Simulation summary

- LaRhZn (Pnma): r2SCAN E_above_hull 0.0 meV/atom, cohesive energy per atom 4.32 eV atom⁻¹, density of states at the Fermi energy 0.52 per eV per atom, bare Sommerfeld coefficient 3.69 mJ/(mol K²), mass density 8.25 g/cm3
- copper indium ditelluride (CuInTe2) (R3m): PET-OMAD-S (machine-learned potential) minimum optical phonon frequency ω_min at the Γ point (imaginary modes negative) 27.16 cm^-1, mean linear expansion coefficient α at 300 K 8.558 ppm/°C, linear thermal expansion coefficient perpendicular to the c axis at 300 K 1.343 ppm/°C, linear thermal expansivity along c at 300 K 22.99 ppm/°C, overall Grueneisen parameter (T = 300 K) 0.877, constant-pressure heat capacity at 300 K 97.52 J/(mol K) [expt.: CuInTe2 (I-42d): linear thermal expansion coefficient = 7.1 10⁻⁶/K; CuInTe2 (chalcopyrite, I-42d): linear thermal expansion coefficient = 7.1 10⁻⁶/K (300 K)]
- HfTiMnRh (P4mm): PBEsol+DMFT Sommerfeld constant 2.320 mJ/(mol K²)
- Y3Ni2AuIn3 (P-62m), (10-10) surface plane, t_film = 6.5 Å: PBEsol+DMFT Sommerfeld constant 26.802 mJ/(mol K²)
- LaTaCuSi (Cmcm): PET-MAD, harmonic, at constant volume, on a structure that the potential relaxed and DFT didn't lattice specific heat Cv at 298 K (harmonic phonons, ML potential) 94.4 J/(mol K)
- disodium pentasulfide (Na2S5) (Pnma): r2SCAN S_vib at 50 K 28.7 J/(mol K), S_vib at 100 K 82.6 J/(mol K), S_vib at 200 K 169.4 J/(mol K), S_vib at 298 K 229.6 J/(mol K), S_vib at 600 K 345.1 J/(mol K), S_vib at 1000 K 432.6 J/(mol K)
- AlP (Cmc21): PET-OMAD-S (machine-learned potential) mean linear expansion coefficient α at 300 K 2.156 ppm/°C, overall Grueneisen parameter (T = 300 K) 0.317, constant-pressure heat capacity at 300 K 41.50 J/(mol K), S at 298.15 K 44.00 J/(mol K) [expt.: AlP (F-43m): linear thermal expansion coefficient = 4.5 10⁻⁶/K (300 K), heat capacity = 42.2 J/(mol K) (300 K); AlP (zincblende, F-43m): standard entropy = 47.3 J/(mol K) (298.15 K)]
- Mn2Ru (Cmcm): r2SCAN E_above_hull 15 meV/atom, cohesive energy per atom 4.38 eV atom⁻¹, density of states at the Fermi energy 0.37 per eV per atom, bare Sommerfeld coefficient 2.64 mJ/(mol K²), mass density 8.49 g/cm3
- MoPt5 (Cmmm): r2SCAN E_above_hull 40 meV/atom, cohesive energy per atom 5.88 eV atom⁻¹, density of states at the Fermi energy 0.96 per eV per atom, bare Sommerfeld coefficient 13.56 mJ/(mol K²), mass density 19.41 g/cm3, E_form (SOC) -0.196 eV atom⁻¹
- VFe3Ni12 (P4/mmm): r2SCAN E_above_hull 15 meV/atom, cohesive energy per atom 4.80 eV atom⁻¹, density of states at the Fermi energy 0.58 per eV per atom, bare Sommerfeld coefficient 21.8 mJ/(mol K²), mass density 8.82 g/cm3
- gallium(III) antimonide (GaSb): PBEsol mean linear expansion coefficient α at 300 K 6.407 ppm/°C, overall Grueneisen parameter (T = 300 K) 0.724, constant-pressure heat capacity at 300 K 47.78 J/(mol K), S at 298.15 K 77.46 J/(mol K) [expt.: linear thermal expansion coefficient = 6.9 10⁻⁶/K (zincblende, 300 K), Grüneisen parameter = 0.75 (high-temperature value, thermal expansion), heat capacity = 11.6 cal/(mol K) (298 K, calorimetry), standard entropy = 18.18 cal/(mol K) (298.15 K)]
- YZnGa (P6_3/mmc): r2SCAN E_above_hull 24 meV/atom, cohesive energy per atom 3.46 eV atom⁻¹, density of states at the Fermi energy 0.39 per eV per atom, bare Sommerfeld coefficient 2.73 mJ/(mol K²), mass density 6.17 g/cm3
- LaZn2Al2 (I4/mmm): r²SCAN, harmonic upper bound over lower bound of the lowest forbidden phonon frequency range (DFT-r2SCAN, 1 if there is none) 1.04, phonon zero-point energy computed with the r2SCAN functional 32.3 meV/atom, r2SCAN vibrational entropy at 298 K 162.5 J/(mol K)
- niobium hemicarbide (Nb2C) (P-3m1): PBEsol+DMFT Sommerfeld constant 2.946 mJ/(mol K²) [expt.: NbC0.5 (alloy, orthorhombic): Sommerfeld coefficient = 0.839 mJ/(mol K²)]
- Nb2MnIn (P4/mmm), (001) biaxial strain, ε = -1.5%: PBEsol+DMFT Sommerfeld constant 10.612 mJ/(mol K²)
- Zn3BeS4 (R3m): r2SCAN Cv(50 K) 36.8 J/(mol K), Cv(100 K) 87.2 J/(mol K), Cv(200 K) 149.6 J/(mol K), Cv(298 K) 172.8 J/(mol K), Cv(600 K) 192.0 J/(mol K), Cv(1000 K) 196.8 J/(mol K)
- Ce6Mg23P (Fm-3m): r2SCAN E_above_hull 0.0 meV/atom, cohesive energy per atom 2.42 eV atom⁻¹, density of states at the Fermi energy 0.60 per eV per atom, bare Sommerfeld coefficient 42.6 mJ/(mol K²), mass density 3.09 g/cm3
- AgCd3(CO3)4 (C2): r2SCAN E_above_hull 46 meV/atom, cohesive energy per atom 4.85 eV atom⁻¹, density of states at the Fermi energy 0.15 per eV per atom, bare Sommerfeld coefficient 7.2 mJ/(mol K²), mass density 4.76 g/cm3
- La2ThPuSe4 (P2/m): r²SCAN+rVV10 E_above_hull 7 meV/atom, cohesive energy per atom 5.71 eV atom⁻¹, density of states at the Fermi energy 0.63 per eV per atom, bare Sommerfeld coefficient 11.92 mJ/(mol K²), mass density 8.27 g/cm3, E_form (SOC) -2.023 eV atom⁻¹
- AgMgPt2O6 (Cmmm): r2SCAN S_vib at 50 K 12 J/(mol K), S_vib at 100 K 46 J/(mol K), S_vib at 200 K 120 J/(mol K), S_vib at 298 K 186 J/(mol K), S_vib at 600 K 333 J/(mol K), S_vib at 1000 K 454 J/(mol K)
- amorphous Zr48La26Si14Ti12 oxide: r²SCAN+rVV10 (remark: a learned potential made the glass) vibrational entropy (300 K) 2.35 k_B per atom, ZPVE 70.3 meV/atom
- HfZrIr2Co2Cd2 (P-4m2): PBEsol+DMFT Sommerfeld constant 6.024 mJ/(mol K²)
- zircon thorium orthogermanate (ThGeO4): r2SCAN Cv(50 K) 19.2 J/(mol K), Cv(100 K) 52.8 J/(mol K), Cv(200 K) 93.6 J/(mol K), Cv(298 K) 114.6 J/(mol K), Cv(600 K) 138.0 J/(mol K), Cv(1000 K) 145.2 J/(mol K)
- Zn2GeO3 (P212121): PET-MAD, harmonic, on a structure that the potential relaxed and DFT didn't MLIP ratio of the top to the bottom of the first phonon gap (1 if gapless) 1.06, MLIP zero-point energy E_ZPE 59.0 meV/atom, vibrational entropy at 298 K by a learned potential 137.4 J/(mol K)
- Sr2PtSn3 (Cm): r2SCAN E_above_hull 72 meV/atom, cohesive energy per atom 3.91 eV atom⁻¹, density of states at the Fermi energy 0.30 per eV per atom, bare Sommerfeld coefficient 4.26 mJ/(mol K²), mass density 7.32 g/cm3, E_form (SOC) -0.721 eV atom⁻¹
- TiAl2 (Pmmn): PBEsol+DMFT Sommerfeld constant 5.982 mJ/(mol K²)
- WNi7 (P-6m2): PBEsol+DMFT Sommerfeld constant 18.440 mJ/(mol K²)
- LaAu2Zn2 (I4/mmm): r2SCAN E_above_hull 1 meV/atom, cohesive energy per atom 3.36 eV atom⁻¹, density of states at the Fermi energy 0.57 per eV per atom, bare Sommerfeld coefficient 6.70 mJ/(mol K²), mass density 10.56 g/cm3, E_form (SOC) -0.642 eV atom⁻¹
- AgCuZnSnTe4 (I-4): r²SCAN+rVV10 E_above_hull 26 meV/atom, cohesive energy per atom 3.04 eV atom⁻¹, density of states at the Fermi energy 0.02 per eV per atom, bare Sommerfeld coefficient 0.48 mJ/(mol K²), mass density 6.03 g/cm3, E_form (SOC) -0.226 eV atom⁻¹
- strontium scandate (SrSc2O4) (Fd-3m): r²SCAN, harmonic upper bound over lower bound of the lowest forbidden phonon frequency range (DFT-r2SCAN, 1 if there is none) 1.04, phonon zero-point energy computed with the r2SCAN functional 61.2 meV/atom, r2SCAN vibrational entropy at 298 K 137.2 J/(mol K)
- Ca2Zn4InGa3 (P-4m2): r2SCAN E_above_hull 31 meV/atom, cohesive energy per atom 2.47 eV atom⁻¹, density of states at the Fermi energy 0.33 per eV per atom, bare Sommerfeld coefficient 7.7 mJ/(mol K²), mass density 5.62 g/cm3
- C14 NbCo2 (P63/mmc): r2SCAN Cv(50 K) 18.0 J/(mol K), Cv(100 K) 45.3 J/(mol K), Cv(200 K) 64.8 J/(mol K), Cv(298 K) 69.9 J/(mol K), Cv(600 K) 73.5 J/(mol K), Cv(1000 K) 74.4 J/(mol K)